DFT results

formula  symmetry  case  functional  remark  result
Zr2ON2  Pnma  -  r2SCAN  -  hole mass (along c) 0.37 m_e; hole mass (along a) 0.62 m_e; hole mass (along b) 3.4 m_e
Ca2Pt3CuSn4  P-4m2  -  r2SCAN  -  quadrupole coupling size (Cu) 3.74 MHz; highest NQR line (Cu) 1.87 MHz
Zn2SiO4-II  -  missing Zn atom  r2SCAN with HSE06 band edges  further charges may be stable  emission width at 300 K (electron capture at charge -1) 0.72 eV
In6Ga2Sn  C2/m  119Sn Mössbauer spectrum  r2SCAN  -  isomer shift against CaSnO3 or SnO2 (Sn) 2.68 mm/s; quadrupole splitting (Sn) 0.47 mm/s; field gradient Vzz (Sn) -5.11 ×10²¹ V/m²; field gradient's asymmetry (Sn) 0.83
RaS2  C2/c  +1.6% biaxial strain in the (001) plane  HISS  without LO-TO splitting  top optical phonon 516 cm-1
Ba2MnTe3  Cmcm  -  r2SCAN+rVV10  -  sizes of spin moments (with spin-orbit coupling, Mn) 4.31 μB
Lu4C2SbAs  P-6m2  -  LAK  doubtful: it includes the strain energy of another functional's geometry  energy of formation -0.78 eV/atom
C6H5O2N  P-1  -  r2SCAN+rVV10  -  calculated least direct gap 3.54 eV